r²SCAN+rVV10 run on Ag2HgSnS4 (Pmn21) finished: unit cell volume = 388.8 Å³, number of atoms in the cell = 16
DFT-r2SCAN run on Ag1 Bi5 Nb4 O18 (Cm) finished: cell volume (Z = 2) = 765.0 Å³, volume per atom = 13.66 Å³